compound; symmetry; method; result; lab value
Al1 Ge1 Mn1; Cm, no. 8; r²SCAN; "energy above hull 146 meV/atom; cohesive energy 3.64 eV/atom; states at Fermi level 0.29 per eV per atom; unenhanced Sommerfeld coefficient 2.04 mJ/(mol K²); density 6.02 g/cm³"; Al1 Ge1 Mn1 (tetragonal, P4/nmm): density 5.65 g/cm³
Rh1 V1; Cmmm, no. 65; r²SCAN; "energy above hull 0.0 meV/atom; cohesive energy 5.50 eV/atom; states at Fermi level 0.46 per eV per atom; unenhanced Sommerfeld coefficient 2.16 mJ/(mol K²); density 9.51 g/cm³"; -
Eu1 Fe1 H8 Mg2; P3̄m1, no. 164; r²SCAN; "energy above hull 0.0 meV/atom; cohesive energy 2.84 eV/atom; states at Fermi level 0.05 per eV per atom; unenhanced Sommerfeld coefficient 1.3 mJ/(mol K²); density 4.01 g/cm³"; -
Bi1 S1 Y1; P4/nmm, no. 129; r²SCAN+rVV10; "energy above hull 122 meV/atom; cohesive energy 4.80 eV/atom; states at Fermi level 0.30 per eV per atom; unenhanced Sommerfeld coefficient 2.10 mJ/(mol K²); density 6.36 g/cm³; formation energy with spin-orbit coupling -1.475 eV/atom"; -
Cs1 Se2 Th1; P6₃/mmc, no. 194; r²SCAN+rVV10; "energy above hull 31 meV/atom; cohesive energy 4.91 eV/atom; states at Fermi level 0.68 per eV per atom; unenhanced Sommerfeld coefficient 6.44 mJ/(mol K²); density 6.56 g/cm³; formation energy with spin-orbit coupling -1.777 eV/atom"; -
Au5 Ba12 Pt2; C2/m, no. 12; r²SCAN; "energy above hull 45 meV/atom; cohesive energy 3.41 eV/atom; states at Fermi level 0.76 per eV per atom; unenhanced Sommerfeld coefficient 34.2 mJ/(mol K²); density 5.94 g/cm³; formation energy with spin-orbit coupling -0.602 eV/atom"; -
BaPtAgSn2; P4/nmm; r²SCAN; "energy above hull 0.0 meV/atom; cohesive energy 4.10 eV/atom; states at Fermi level 0.45 per eV per atom; unenhanced Sommerfeld coefficient 5.30 mJ/(mol K²); density 8.88 g/cm³; formation energy with spin-orbit coupling -0.662 eV/atom"; -
BaSrZn; I4mm; r²SCAN; "energy above hull 4 meV/atom; cohesive energy 1.91 eV/atom; states at Fermi level 0.71 per eV per atom; unenhanced Sommerfeld coefficient 5.04 mJ/(mol K²); density 3.95 g/cm³"; -
Ag1 In4 Y5; P4/mmm, no. 123; r²SCAN; "energy above hull 18 meV/atom; cohesive energy 3.86 eV/atom; states at Fermi level 0.60 per eV per atom; unenhanced Sommerfeld coefficient 14.2 mJ/(mol K²); density 6.47 g/cm³"; -
Co3 La1 Sn2; P6₃/mmc, no. 194; r²SCAN; "energy above hull 184 meV/atom; cohesive energy 4.28 eV/atom; states at Fermi level 0.76 per eV per atom; unenhanced Sommerfeld coefficient 10.74 mJ/(mol K²); density 7.82 g/cm³; formation energy with spin-orbit coupling -0.180 eV/atom"; -
Bi3 Ga3 La10; P6̄2m, no. 189; r²SCAN; "energy above hull 67 meV/atom; cohesive energy 4.14 eV/atom; states at Fermi level 0.89 per eV per atom; unenhanced Sommerfeld coefficient 33.4 mJ/(mol K²); density 6.94 g/cm³; formation energy with spin-orbit coupling -0.711 eV/atom"; -
I2 S1 Sc2; R3̄m, no. 166; r²SCAN+rVV10; "energy above hull 0.0 meV/atom; cohesive energy 4.58 eV/atom; states at Fermi level 0.29 per eV per atom; unenhanced Sommerfeld coefficient 3.35 mJ/(mol K²); density 4.78 g/cm³; formation energy with spin-orbit coupling -1.692 eV/atom"; -
Co2 Nb4 Pd1 Se12; C2/m, no. 12; r²SCAN+rVV10; "energy above hull 0.0 meV/atom; cohesive energy 4.69 eV/atom; states at Fermi level 0.10 per eV per atom; unenhanced Sommerfeld coefficient 4.6 mJ/(mol K²); density 6.32 g/cm³"; -
CaMgAg4Zn2; R-3m; r²SCAN; "energy above hull 82 meV/atom; cohesive energy 2.41 eV/atom; states at Fermi level 0.30 per eV per atom; unenhanced Sommerfeld coefficient 5.68 mJ/(mol K²); density 6.97 g/cm³"; -
Ag1 Al4 Pd1 Sr2; Amm2, no. 38; r²SCAN; "energy above hull 18 meV/atom; cohesive energy 3.58 eV/atom; states at Fermi level 0.42 per eV per atom; unenhanced Sommerfeld coefficient 7.84 mJ/(mol K²); density 4.47 g/cm³"; -
Al1 Ba1 Si2; Pnma, no. 62; r²SCAN; "energy above hull 59 meV/atom; cohesive energy 4.08 eV/atom; states at Fermi level 0.19 per eV per atom; unenhanced Sommerfeld coefficient 1.80 mJ/(mol K²); density 3.83 g/cm³"; -